{"compound": "NbOCl2", "space_group": "C2/m", "method": "r²SCAN+rVV10", "energy above the convex hull [meV per atom]": 0.0, "crystal binding energy relative to isolated atoms [eV/atom]": 5.19, "crystal density [g/cm³]": 3.73}
{"compound": "HfFeRhAl", "space_group": "F-43m", "system": "(1 1 0) surface, t_film = 4.3 Å", "method": "SevenNet-l3i5 (machine-learned potential)", "E_surf [J/m^2]": 1.9}
{"compound": "La2CuN2", "space_group": "I4/mmm", "method": "r2SCAN", "E_surf for the lowest-energy termination of the most easily formed face [J/m^2]": 0.85, "electron work function for the energetically most favorable surface orientation and termination [eV]": 1.99}
{"compound": "C4H7NO6P2S2", "space_group": "P-1", "method": "r²SCAN+rVV10", "calculated E_g [eV]": 3.0}
{"compound": "Na8Ga2O7", "space_group": "P21/c", "system": "N on O's site, site 4e at 0.4 0.7 0.72", "method": "r²SCAN with HSE06 band edges", "FWHM at room temperature of the luminescence from hole capture by a centre of charge -1 [eV]": 0.61}
{"compound": "Li2YSc3S6", "space_group": "C2/m", "method": "r2SCAN", "calculated E_g [eV]": 0.0}
{"compound": "ZnV2OTe2", "space_group": "I-4m2", "system": "(1 1 6) surface", "method": "r²SCAN+rVV10", "E_surf [J/m^2]": 0.7}
{"compound": "Ag2Ga2Te3S", "space_group": "C2", "system": "(110) surface, ending in Te over Ga, Te and Ga, from the bulk band edges", "method": "r²SCAN+rVV10", "surface electron affinity (EA) [eV]": 4.3}